Simulation summary

- Ti-Zn compound TiZn (P4/mmm): r2SCAN density ρ 6.12 g/cc, E_hull (compound itself excluded from the hull) -23 meV/atom, cohesive energy per atom 3.34 eV atom⁻¹, electronic DOS g(EF) 0.50 per eV per atom
- AuBO₂ (R32): PBE density ρ 2.86 g/cc, E_hull (compound itself excluded from the hull) 142 meV/atom, cohesive energy per atom 5.24 eV atom⁻¹
- tungsten molybdenum telluride WMoTe₄ (P-6m2), under biaxial strain of +1% in the (0001) plane: HSE06@PBE theoretical band gap 1.1 eV
- L21-TiNi₂Al: revTPSS density of electronic states g(E) within roughly 0.2 eV on either side of the Fermi level 0.844 states/eV per atom, avg. Fermi velocity vF 2.937 10⁵ m/s